Within r2SCAN, cadmium sulfite [R-3] is found to have a principal component of the electric field gradient at the cadmium site of -6.01 ×10²¹ V/m², a (V<sub>xx</sub> − V<sub>yy</sub>)/V<sub>zz</sub> at the Cd site of 0.58, a principal component of the electric field gradient at the sulfur site of -21.4 ×10²¹ V/m², a (V<sub>xx</sub> − V<sub>yy</sub>)/V<sub>zz</sub> at the S site of 0.02, a S quadrupolar coupling constant C<sub>Q</sub> (absolute value) of 36.0 MHz and a highest NQR transition frequency for S of 18.0 MHz.
a (001)-oriented rubidium surface [I4/mmm] (16.0 Å thick layer) was studied in r2SCAN (remark: doubtful), where its density of electronic states g(E) within roughly 0.2 eV on either side of the Fermi level equals 1.008 states/eV per atom.